First-principles data

## Bi4Au3La3 in I-43d, magnesium at the lanthanum position, in the growth environment that most promotes this defect
r²SCAN+rVV10 with HSE06 band edges results
defect formation energy E^f for a mid-gap Fermi level: 1.05 eV

## Zr2SeS3 in C2/m, selenium-site vacancy, in the growth environment that most promotes this defect
r²SCAN+rVV10 with HSE06 band edges results
remark: further charges may be stable
defect formation energy E^f for a mid-gap Fermi level: 0.79 eV

## chalcopyrite AlInAs2 in I-42d, arsenic-on-indium antisite, in the growth environment that most promotes this defect
r²SCAN+rVV10 with HSE06 band edges results
defect formation energy E^f for a mid-gap Fermi level: 1.36 eV

## PbUO4 in Pbcm, Bi on Pb's site, in the growth that favours it most
r²SCAN with HSE06 band edges results
remark: further charges may be stable
defect formation energy E^f for a mid-gap Fermi level: 0.11 eV

## ZnSiAsP in I212121, Nb on Si's site, in the growth that favours it most
r²SCAN with HSE06 band edges results
defect formation energy E^f for a mid-gap Fermi level: 2.21 eV

## vanadium(V) oxyfluoride (VOF3) in P21/c, oxygen-on-fluorine antisite, Wyckoff position 4e at (0.15, 0.64, 0.05), chemical potentials fixed by the host's decomposition products
r²SCAN+rVV10 with HSE06 band edges results
defect formation energy E^f for a mid-gap Fermi level: 1.97 eV

## BiCdS2Br in C2/m, S vacancy, site 4i at 0.36 0 0.95, in the growth that favours it most
r²SCAN with HSE06 band edges results
remark: further charges may be stable
defect formation energy E^f for a mid-gap Fermi level: 0.80 eV

## ZnMgTeSe in R3m, fluorine at the tellurium position, in the growth environment that most promotes this defect
r²SCAN+rVV10 with HSE06 band edges results
defect formation energy E^f for a mid-gap Fermi level: 2.55 eV

## TmCsS2 in R-3m, nitrogen at the sulfur position, in the growth environment that most promotes this defect
r²SCAN+rVV10 with HSE06 band edges results
defect formation energy E^f for a mid-gap Fermi level: 1.91 eV

## Zn2As2O7 in C2/c, interstitial H, in the growth that favours it most
r²SCAN with HSE06 band edges results
defect formation energy E^f for a mid-gap Fermi level: 0.23 eV

## Y7LaO12 in C2/c, samarium at the lanthanum position, in the growth environment that most promotes this defect
r²SCAN with HSE06 band edges results
defect formation energy E^f for a mid-gap Fermi level: -0.08 eV

## Se2S in C2, S vacancy, in the growth that favours it most
r²SCAN+rVV10 with HSE06 band edges results
remark: From another starting structure this defect rearranged the whole cell, so a lower form exists, its energies are upper limits, and its levels may be wrong
defect formation energy E^f for a mid-gap Fermi level: 1.01 eV

## HfMg2O4 in C2/m, oxygen-site vacancy, 4i site at (0.16, 0, 0.32), under the growth conditions most favorable for the defect
r²SCAN with HSE06 band edges results
remark: further charges may be stable
defect formation energy E^f for a mid-gap Fermi level: -0.30 eV

## SnNa2K3P3 in Cmce, interstitial hydrogen atom, in the growth environment that most promotes this defect
r²SCAN+rVV10 with HSE06 band edges results
remark: further charges may be stable
defect formation energy E^f for a mid-gap Fermi level: 0.85 eV

## CrVO4-type indium phosphate, interstitial lithium atom, in the growth environment that most promotes this defect
r²SCAN with HSE06 band edges results
remark: further charges may be stable
defect formation energy E^f for a mid-gap Fermi level: -0.70 eV

## BaZnSnS4 in Fdd2, N on S's site, site 16b at 0.03 0.38 0.63, in the growth that favours it most
r²SCAN+rVV10 with HSE06 band edges results
defect formation energy E^f for a mid-gap Fermi level: 3.12 eV

## NaPO3NH3 in P63, C on O's site, in equilibrium with the phases into which the crystal would decompose
r²SCAN with HSE06 band edges results
defect formation energy E^f for a mid-gap Fermi level: 3.12 eV

## 2H-copper indium oxide, indium-site vacancy, in the growth environment that most promotes this defect
r²SCAN with HSE06 band edges results
remark: further charges may be stable
defect formation energy E^f for a mid-gap Fermi level: 4.46 eV

## C15H18N2O2S in P-1, oxygen-site vacancy, 2i site at (0.37, 0.4, 0.71), in equilibrium with the host's decomposition products
r²SCAN+rVV10 with HSE06 band edges results
defect formation energy E^f for a mid-gap Fermi level: 0.09 eV

## half-Heusler yttrium platinum antimonide, interstitial hydrogen atom, in the growth environment that most promotes this defect
r²SCAN with HSE06 band edges results
defect formation energy E^f for a mid-gap Fermi level: 1.60 eV

## BaSiN2 in Cmce, lanthanum at the barium position, in the growth environment that most promotes this defect
r²SCAN with HSE06 band edges results
remark: further charges may be stable
defect formation energy E^f for a mid-gap Fermi level: 0.29 eV

## ZrCu2Te3 in C2/m, magnesium at the copper position, 4i site at (0.05, 0, 0.15), under the growth conditions most favorable for the defect
r²SCAN+rVV10 with HSE06 band edges results
defect formation energy E^f for a mid-gap Fermi level: 1.03 eV

## ZnSr2S3 in Pnma, aluminum at the zinc position, in the growth environment that most promotes this defect
r²SCAN with HSE06 band edges results
remark: further charges may be stable
defect formation energy E^f for a mid-gap Fermi level: -0.36 eV

## kawazulite (Bi2Te2Se), bismuth-site vacancy, in the growth environment that most promotes this defect
r²SCAN+rVV10 with HSE06 band edges results
defect formation energy E^f for a mid-gap Fermi level: 1.17 eV

## Zr3GeO8 in I-42m, O vacancy, site 8i at 0.21 0.21 0.41, in the growth that favours it most
r²SCAN with HSE06 band edges results
remark: further charges may be stable
defect formation energy E^f for a mid-gap Fermi level: 1.41 eV

## AlY3O6 in Cmc21, oxygen-site vacancy, 8b site (0.16, 0.02, 0.27), under growth conditions most favorable to the defect
r²SCAN with HSE06 band edges results
defect formation energy E^f for a mid-gap Fermi level: -0.18 eV

## RhZnF5 in C2/c, interstitial hydrogen atom, in the growth environment that most promotes this defect
r²SCAN with HSE06 band edges results
defect formation energy E^f for a mid-gap Fermi level: 0.65 eV

## BaAl2O7B2 in R32, silicon at the aluminum position, in the growth environment that most promotes this defect
r²SCAN with HSE06 band edges results
defect formation energy E^f for a mid-gap Fermi level: -0.12 eV

## Zn3CdTe4 in P-43m, lithium at the cadmium position, in the growth environment that most promotes this defect
r²SCAN+rVV10 with HSE06 band edges results
defect formation energy E^f for a mid-gap Fermi level: -0.10 eV

## GaAl3P4 in P-43m, P vacancy, in the growth that favours it most
r²SCAN with HSE06 band edges results
remark: further charges may be stable
defect formation energy E^f for a mid-gap Fermi level: 3.09 eV

## SnCdAg2SeS3 in Cm, interstitial hydrogen atom, in the growth environment that most promotes this defect
r²SCAN+rVV10 with HSE06 band edges results
defect formation energy E^f for a mid-gap Fermi level: 1.04 eV

## tetragonal magnesium orthotitanate, nitrogen at the oxygen position, 8d (0.26, 0.48, 0.98), at the defect's most favourable chemical potentials
r²SCAN with HSE06 band edges results
remark: further charges may be stable
defect formation energy E^f for a mid-gap Fermi level: 2.24 eV